Computed values

Within PBEsol+DMFT, MnB4 (space group Pnnm) (+2% biaxial strain in the (100) plane) is found to have a largest lasting moment of a d shell in the paramagnet of 0.493 μB, a largest instantaneous moment of a d shell of 1.808 μB and a mass enhancement of the quasiparticles of 2.058.